Benchmark for fcc Pd

C44: calculated: LDA 84.22 GPa; revTPSS 83.32 GPa; revPBE+D3 81.9 GPa; optB86b-vdW 70.94 GPa; PBE 64.71 GPa; PBEsol 77.16 GPa; PET-MAD-S 1.6 (machine-learned potential) 64.26 GPa; vdW-DF2 43.8 GPa; WC 82.91 GPa; RPBE 56.98 GPa; PW91 62.47 GPa; r²SCAN+rVV10 68.47 GPa; PBE+D3 73.4 GPa; r2SCAN 63.17 GPa | measured: 71.6 GPa (single crystal, 298 K)
Resistivity at 300 K: calculated: r2SCAN 9.643 μΩ cm; PBEsol 8.185 μΩ cm | measured: 10.7 μΩ cm (293 K); 10.8 μΩ cm (fcc, 273 K); 11 μΩ cm (bulk); 10.2 μΩ cm (fcc, 298 K)
Heat capacity at 300 K: calculated: r2SCAN 25.6 J/(K mol Pd); LDA 25.46 J/(K mol Pd); PET-OMAD-S (machine-learned potential) 24.65 J/(K mol Pd); PBEsol 25.6 J/(K mol Pd); PBE 25.93 J/(K mol Pd) | measured: 26.2 J/(mol K) (heat capacity, fcc (A1), 298 K); 26 J/(mol K) (heat capacity, 300 K); 26.3 J/(mol K) (heat capacity, 273 to 373 K, mean over range); 25.9 J/(mol K) (heat capacity, 273 to 373 K, 99.5% purity)